First-principles data

| crystal | space group | method | remark | result |
|---|---|---|---|---|
| PtPdSe4 | P2/m | PBE+D3(BJ) | - | unit cell volume (6 atoms) 117.3 Å³ |
| Ca$_3$AgIn$_2$ | P4/mmm, no. 123 | r²SCAN | - | volume of the unit cell (6 atoms) 163.3 Å³ |
| Ca$_2$Rh | Fm$\bar{3}$m, no. 225 | HSE06 | - | unit cell volume (12 atoms) 332.7 Å³ |
| LuHfPt2SnBi | P-4m2 | r²SCAN | - | cell volume V (Z = 1) 136.1 Å³ |
| ceria (CeO$_2$) | Fm$\bar{3}$m, no. 225 | r²SCAN | - | unit cell volume 160.5 Å³; number of formula units Z 4 |
| CeMgNi4 | F-43m | r²SCAN | - | unit cell volume (24 atoms) 337.4 Å³ |
| Fe$_2$Co$_3$Ni$_3$ | P4mm, no. 99 | EAM (force field) | - | unit cell volume (8 atoms) 89.42 Å³; volume per atom 11.18 Å³ |
| B2 CuSc | Pm-3m | LDA | - | unit cell volume 31.91 Å³; number of formula units Z 1; volume per atom 15.95 Å³ |
| Si$_5$Ge$_2$CSn$_2$ | Cm, no. 8 | r²SCAN | - | volume of the unit cell 413.5 Å³; number of atoms in the cell 20 |
| Ni$_{10}$SnSi | C2/m, no. 12 | HSE06 | doubtful: the cell isn't fully relaxed | cell volume V 279.3 Å³; number of formula units Z 2 |
| Ag3Sb | Pmm2 | PET-OMAD-S (machine-learned potential) | - | cell volume (Z = 1) 75.44 Å³ |
| PdSnF$_6$ | R$\bar{3}$m, no. 166 | PBEsol | - | unit-cell volume (hexagonal axes, Z = 3) 309.0 Å³ |
| MgZn$_4$Be$_3$Te$_8$ | P$\bar{4}$, no. 81 | r²SCAN | - | volume of the conventional unit cell 429.0 Å³; number of atoms in the cell 16 |
| NaNbO$_2$ | P6$_3$/mmc, no. 194 | r2SCANh | - | volume of the conventional unit cell (8 atoms) 86.40 Å³ |
| Mn2Ni3Si3 | P21/m | r²SCAN | - | unit cell volume 769.3 Å³; number of formula units Z 8 |
| hexagonal MnPtGa | P63/mmc | r2SCANh | - | unit cell volume (Z = 2) 91.62 Å³; volume per atom 15.27 Å³ |